{"formula": "Mg2HgTe3 (magnesium mercury telluride)", "sg": "I-4m2, tetragonal", "xc": "r2SCAN+rVV10", "shear modulus [GPa]": 13, "Young's modulus [GPa]": 35}
{"formula": "LiBiO3 (lithium bismuth oxide)", "sg": "Pccn, orthorhombic", "xc": "r2SCAN+rVV10", "shear modulus [GPa]": 58, "Young's modulus [GPa]": 147}
{"formula": "SnSb (tin antimonide)", "sg": "P6_3/mmc, hexagonal", "xc": "r2SCAN", "shear modulus [GPa]": 29, "Young's modulus [GPa]": 75}
{"formula": "La2NiCuGe4 (lanthanum nickel copper germanide)", "sg": "Amm2, orthorhombic", "xc": "r2SCAN", "shear modulus [GPa]": 54.2, "Young's modulus [GPa]": 137, "Poisson ratio": 0.26, "density [g/cm³]": 7.28, "hydrostatic bulk modulus [GPa]": 94.3, "universal anisotropy index": 0.20}
{"formula": "MgTi2CoIr2Al2", "sg": "P-4m2, tetragonal", "xc": "r2SCAN", "shear modulus [GPa]": 92.1, "Young's modulus [GPa]": 235, "Poisson ratio": 0.28, "density [g/cm³]": 8.96, "hydrostatic bulk modulus [GPa]": 177, "universal anisotropy index": 0.99}
{"formula": "ordered SrTe0.25Se0.75", "sg": "P2/c, monoclinic", "xc": "r2SCAN+rVV10", "shear modulus [GPa]": 28.5, "Young's modulus [GPa]": 70.3, "Poisson ratio": 0.23, "density [g/cm³]": 4.63, "hydrostatic bulk modulus [GPa]": 43.7, "universal anisotropy index": 0.74}
{"formula": "BaCoTeO6", "sg": "P312, trigonal", "xc": "r2SCAN+U", "shear modulus [GPa]": 46, "Young's modulus [GPa]": 120}
{"formula": "anti-CdI2-type Ag2F", "xc": "r2SCAN", "shear modulus [GPa]": 21.9, "Young's modulus [GPa]": 61.1, "Poisson ratio": 0.39, "density [g/cm³]": 8.77, "hydrostatic bulk modulus [GPa]": 90.2, "universal anisotropy index": 1.9, "observed": "density 8.57 g/cm³"}
{"formula": "FeTi6N4 (iron titanium nitride)", "sg": "Cmcm, orthorhombic", "xc": "r2SCAN", "shear modulus [GPa]": 156, "Young's modulus [GPa]": 385, "Poisson ratio": 0.24, "density [g/cm³]": 5.56, "hydrostatic bulk modulus [GPa]": 243, "universal anisotropy index": 0.04}
{"formula": "Ta5NiRu6", "sg": "Immm", "xc": "r2SCAN", "shear modulus [GPa]": 78.1, "Young's modulus [GPa]": 213, "Poisson ratio": 0.36, "density [g/cm³]": 14.3, "hydrostatic bulk modulus [GPa]": 256, "universal anisotropy index": 1.9}
{"formula": "C10H10Cl2HgN6O2", "sg": "P-1, triclinic", "xc": "r2SCAN+rVV10", "shear modulus [GPa]": 7.0, "Young's modulus [GPa]": 18.3, "Poisson ratio": 0.31, "density [g/cm³]": 2.59, "hydrostatic bulk modulus [GPa]": 14.5, "universal anisotropy index": 5.4}
{"formula": "Au-Rh-Sn compound Au2RhSn", "sg": "P4/mmm, tetragonal", "xc": "r2SCAN", "shear modulus [GPa]": 29.4, "Young's modulus [GPa]": 83.2}
{"formula": "Co-Zn compound CoZn3", "sg": "P6_3/mmc, hexagonal", "xc": "r2SCAN", "shear modulus [GPa]": 56, "Young's modulus [GPa]": 144}
{"formula": "Mo-Rh-Pt compound Mo2Rh2Pt5", "sg": "C2/m, monoclinic", "xc": "r2SCAN", "shear modulus [GPa]": 129, "Young's modulus [GPa]": 337, "Poisson ratio": 0.30, "density [g/cm³]": 17.1, "hydrostatic bulk modulus [GPa]": 286, "universal anisotropy index": 0.49}
{"formula": "NaZn3V4O12 (sodium zinc vanadium oxide)", "sg": "R-3, rhombohedral", "xc": "r2SCAN+U", "shear modulus [GPa]": 114, "Young's modulus [GPa]": 290}
{"formula": "Sr6CaSn(BO3)6", "sg": "R-3", "xc": "r2SCAN", "shear modulus [GPa]": 43.6, "Young's modulus [GPa]": 111, "Poisson ratio": 0.27, "density [g/cm³]": 4.28, "hydrostatic bulk modulus [GPa]": 77.4, "universal anisotropy index": 0.36}
{"formula": "C2H6Ag2N12", "sg": "C2/c, monoclinic", "xc": "r2SCAN+rVV10", "shear modulus [GPa]": 8.1, "Young's modulus [GPa]": 22.2, "Poisson ratio": 0.36, "density [g/cm³]": 3.10, "hydrostatic bulk modulus [GPa]": 23.9, "universal anisotropy index": 4.1}
{"formula": "Sr-Sc-Ag compound SrScAg2", "sg": "P4/mmm, tetragonal", "xc": "r2SCAN", "shear modulus [GPa]": 20.7, "Young's modulus [GPa]": 54.7, "Poisson ratio": 0.32, "density [g/cm³]": 5.97, "hydrostatic bulk modulus [GPa]": 51.2, "universal anisotropy index": 0.33}
{"formula": "Mg5ZnO6 (magnesium zinc oxide)", "sg": "C2/m, monoclinic", "xc": "r2SCAN", "shear modulus [GPa]": 122, "Young's modulus [GPa]": 295, "Poisson ratio": 0.21, "density [g/cm³]": 4.18, "hydrostatic bulk modulus [GPa]": 171, "universal anisotropy index": 0.23}
{"formula": "La-Zr-Pd compound LaZr2Pd9", "sg": "P4/mmm, tetragonal", "xc": "r2SCAN", "shear modulus [GPa]": 71.5, "Young's modulus [GPa]": 186, "Poisson ratio": 0.30, "density [g/cm³]": 10.5, "hydrostatic bulk modulus [GPa]": 157, "universal anisotropy index": 0.08}
{"formula": "Y-Fe-Ni compound Y5Fe2Ni", "sg": "P3m1, trigonal", "xc": "r2SCAN", "shear modulus [GPa]": 21, "Young's modulus [GPa]": 56}
{"formula": "SrTe3 (strontium telluride)", "sg": "P-42_1m, tetragonal", "xc": "r2SCAN+rVV10", "shear modulus [GPa]": 20.3, "Young's modulus [GPa]": 50.5, "Poisson ratio": 0.25, "density [g/cm³]": 5.96, "hydrostatic bulk modulus [GPa]": 33.1, "universal anisotropy index": 0.78}
{"formula": "Sr3Te2Se", "sg": "P-3m1, trigonal", "xc": "r2SCAN+rVV10", "shear modulus [GPa]": 25.4, "Young's modulus [GPa]": 62.7, "Poisson ratio": 0.24, "density [g/cm³]": 4.76, "hydrostatic bulk modulus [GPa]": 39.5, "universal anisotropy index": 0.85}
{"formula": "V3AlN (vanadium aluminum nitride)", "sg": "Cmcm, orthorhombic", "xc": "r2SCAN", "shear modulus [GPa]": 94, "Young's modulus [GPa]": 239}
{"formula": "Ag5BS4", "sg": "Pmmn, orthorhombic", "xc": "r2SCAN", "shear modulus [GPa]": 17.6, "Young's modulus [GPa]": 48.3, "Poisson ratio": 0.37, "density [g/cm³]": 6.10, "hydrostatic bulk modulus [GPa]": 59.6, "universal anisotropy index": 0.70}
{"formula": "Zr36AuGe17N18", "sg": "P-6m2, hexagonal", "xc": "r2SCAN", "shear modulus [GPa]": 80, "Young's modulus [GPa]": 207}
{"formula": "PbF4 (lead fluoride)", "sg": "I4/mmm, tetragonal", "xc": "r2SCAN", "shear modulus [GPa]": 28, "Young's modulus [GPa]": 70}
{"formula": "Ca3ZnGe3 (calcium zinc germanide)", "sg": "C2/m, monoclinic", "xc": "r2SCAN", "shear modulus [GPa]": 40.2, "Young's modulus [GPa]": 96.7, "Poisson ratio": 0.20, "density [g/cm³]": 4.19, "hydrostatic bulk modulus [GPa]": 54.3, "universal anisotropy index": 0.11}
{"formula": "TaPd5Zn4", "sg": "P4/mmm", "xc": "r2SCAN", "shear modulus [GPa]": 66.2, "Young's modulus [GPa]": 176, "Poisson ratio": 0.33, "density [g/cm³]": 11.3, "hydrostatic bulk modulus [GPa]": 172, "universal anisotropy index": 0.93}
{"formula": "Ca3Zr4TaN8", "sg": "R-3m", "xc": "r2SCAN", "shear modulus [GPa]": 155, "Young's modulus [GPa]": 373}
{"formula": "Hf2CN", "sg": "P4/mmm", "xc": "r2SCAN", "shear modulus [GPa]": 205, "Young's modulus [GPa]": 490, "Poisson ratio": 0.19, "density [g/cm³]": 13.2, "hydrostatic bulk modulus [GPa]": 266, "universal anisotropy index": 0.04}
{"formula": "Sc-Mg-Pd compound Sc2Mg2Pd", "sg": "I4/mmm, tetragonal", "xc": "r2SCAN", "shear modulus [GPa]": 35.7, "Young's modulus [GPa]": 89.9, "Poisson ratio": 0.26, "density [g/cm³]": 3.85, "hydrostatic bulk modulus [GPa]": 60.8, "universal anisotropy index": 0.67}